formula & symmetry & functional & G0W0 ionization potential of the most stable surface [eV] & G0W0 electron affinity of the most stable surface [eV] \\
\hline
SrSiO3 (100) & Cmcm & band alignment in G0W0 (on r²SCAN's bands) & 8.24 & 0.40 \\